Simulation summary

[DFT (r2SCAN)] rhombohedral Mg2GaCr3S8 [R-3m, rhombohedral]: cell volume (hexagonal axes, Z = 3) = 798.0 Å³